First-principles data

When AlCoRhNi (space group Pmmm) is calculated with MS-PBEl, the magnetization M is 0.64 μ_B/atom.
When holes in Zn2Ge3O8 (space group C2/m) is calculated with HSE06 with spin–orbit coupling, the thermoelectric power (TEP) at 900 K with doping of 1e+18 per cubic centimetre is 772 uV/K, the thermoelectric power (TEP) at 900 K with doping of 1e+19 per cubic centimetre is 574 uV/K, the thermoelectric power (TEP) at 900 K with doping of 1e+20 per cubic centimetre is 376 uV/K and the thermoelectric power (TEP) at 900 K with doping of 1e+21 per cubic centimetre is 184 uV/K.
When La7PdPt4 intermetallic (space group Cm) is calculated with r2SCAN, the N(E_F) with SOC is 0.77 per eV per atom.
When interstitial Se in Sc2SeS2 (space group Immm) is calculated with HSE06 (remark: further charges may be stable), the acceptor level (0/-1) above E_v is 2.06 eV and the acceptor level (0/-1) below E_c is 0.07 eV.
We ran HSE06 on RbAl3SiSb2 (space group Ama2) and found that its E_form is -0.19 eV/atom.
When strontium palladium tin silicide (Sr2Pd4Sn3Si) (space group P-4m2) is calculated with r2SCAN, the electron occupation of the 4d subshell per palladium atom is 9.4, the occupied Pd 4d band center relative to the Fermi level is -3.38 eV, the electron occupation of the 5s subshell per tin atom is 1.5, the occupied Sn 5s band center relative to the Fermi level is -7.56 eV, the electron occupation of the 5p subshell per tin atom is 2.9 and the occupied Sn 5p band center relative to the Fermi level is -2.75 eV.
We ran r2SCAN on perovskite lanthanum lutetium oxide and found that its specific heat c at room temperature is 0.294 J g⁻¹ K⁻¹.
We ran r²SCAN+U shifted to the HSE06 gap on DyFe3(BO3)4 (space group P3121) and found that its ordinary refractive index at 589 nm is 2.01 and its index of refraction for c-polarized light (589 nm) is 1.92.
We ran r2SCAN on zirconium niobium germanide (ZrNbGe) (space group P4/nmm) and found that its electron occupation of the 4d subshell per zirconium atom is 3.1, its occupied Zr 4d band center relative to the Fermi level is -1.85 eV, its electron occupation of the 4d subshell per niobium atom is 4.3, its occupied Nb 4d band center relative to the Fermi level is -2.14 eV, its electron occupation of the 4s subshell per germanium atom is 1.3 and its occupied Ge 4s band center relative to the Fermi level is -9.11 eV.
We ran r²SCAN+U on thallium iron titanium oxide (Tl2FeTiO6) (space group R3) and found that its average atomic basin volume of thallium from Bader analysis is 16.8 Å³, its average atomic basin volume of iron from Bader analysis is 7.7 Å³, its average atomic basin volume of titanium from Bader analysis is 7.0 Å³ and its average atomic basin volume of oxygen from Bader analysis is 11.9 Å³.
When the (112) face of strontium germanide (Sr5Ge3) (space group I4/mcm) (outermost layer half a layer of Sr, subsurface Sr) is calculated with r2SCAN, the workfunction is 2.14 eV.
When MgTiCuZn intermetallic (space group F-43m) (+3% biaxial strain in the (110) plane, other dimensions held) is calculated with SevenNet-l3i5 (machine-learned potential), the lowest zone-centre optic mode frequency (negative when imaginary) is 98.90 cm^-1.
When SrRhIr2Ga4 intermetallic (space group R-3m) is calculated with r2SCAN, the Re ε_r at 633 nm wavelength is 2.0 and the imaginary permittivity ε″ at 633 nm is 21.
We ran optPBE-vdW on Ca4Ir2Ni2AlGa (space group C2) and found that its density of electronic states g(E) within roughly 0.2 eV on either side of the Fermi level is 0.546 states/eV per atom.
We ran SevenNet-l3i5 (machine-learned potential) on zirconium iridium silicide (ZrIr2Si2) (space group I4/mmm) and found that its V/N is 15.7 Å^3/atom.
When W3Al4 intermetallic (space group I4/mmm) is calculated with r2SCAN, the ρλ figure of merit along the worst transport axis is 36.5 ×10⁻¹⁶ Ω m².